Formula; Space group; Functional; Result
AlBe2Nb2; P4/mbm, #127; r²SCAN; "unit-cell volume 134.6 Å³; number of formula units Z 2"
As2O3; Fdd2; PET-OMAD-S (machine-learned potential); unit-cell volume (40 atoms) 735.0 Å³
CrF6LiV; P-31c, #163; GGA-PBE; "unit-cell volume 200.9 Å³; number of atoms in the cell 18; volume per atom 11.16 Å³"
BaRh2Zn5; Immm, #71; r²SCAN; "unit-cell volume 320.6 Å³; number of atoms in the cell 16; volume per atom 20.04 Å³"
CsTlPb2F6; R3; r²SCAN+rVV10; "unit-cell volume (hexagonal axes) 611.1 Å³; number of formula units Z 3; volume per atom 20.37 Å³"
I4K2NaRb; P2/m, #10; TM; "unit-cell volume 333.0 Å³; number of formula units Z 1"
P2Zn3; Pn-3m, #224; PET-MAD-S 1.6 (machine-learned potential); "unit-cell volume 179.7 Å³; number of formula units Z 2"
Al6Ba2SnTe12; P4/n, #85; r²SCAN; "unit-cell volume (42 atoms) 1479 Å³; volume per atom 35.21 Å³"
SbSc; P63/mmc, #194; GGA-PBEsol; "unit-cell volume (4 atoms) 100.2 Å³; volume per atom 25.06 Å³"
As3P5Tc2; P1, #1; HISS; "unit-cell volume 167.1 Å³; number of formula units Z 1; volume per atom 16.71 Å³"
Ni3AlZn2Ga; C2/m; GGA-PBEsol; "unit-cell volume 180.9 Å³; number of formula units Z 2"
HfNb2Te6; P-31m; HSE06+D3(BJ); "unit-cell volume 223.4 Å³; number of formula units Z 1; volume per atom 24.83 Å³"